Computed values

| Compound | Space group | Theory | Result |
|---|---|---|---|
| Mg2Ru2SnGe | P4mm | r2SCAN | conventional cell volume (6 atoms) 111.9 Å³; volume per atom 18.65 Å³ |
| TlF | #225 | r2SCAN+rVV10 | volume of the conventional unit cell (Z = 4) 167.5 Å³ |
| InLiNa₂Cl₆ | #146 | LDA | cell volume V (hexagonal axes) 691.9 Å³; number of formula units Z 3 |
| AgLi₃ | #139 | PBE+D3(BJ) | unit-cell volume (Z = 2) 123.0 Å³; volume per atom 15.37 Å³ |